NbWPtCu in Pmm2 was studied in PET-OMat-S (machine-learned potential), where its wavenumber of the lowest-lying optical phonon at the Brillouin zone centre (negative if imaginary) equals 56.59 cm⁻¹.
tetragonal Pb2GeTe2F2 in P-4m2 (keeping the Ba2GeTe2F2 lattice) was studied in PBEsol+SOC, where its wavenumber of the lowest-lying optical phonon at the Brillouin zone centre (negative if imaginary) equals -62.07 cm⁻¹.
orthorhombic Ga5NAs4 in Imm2 was studied in r²SCAN, where its wavenumber of the lowest-lying optical phonon at the Brillouin zone centre (negative if imaginary) equals 58.11 cm⁻¹.
orthorhombic Sr4NiPtCu2P4 in Imm2 (ε_biax = -2% in the (001) plane) was studied in MACE-MPA-0 (machine-learned potential), where its wavenumber of the lowest-lying optical phonon at the Brillouin zone centre (negative if imaginary) equals 69.70 cm⁻¹.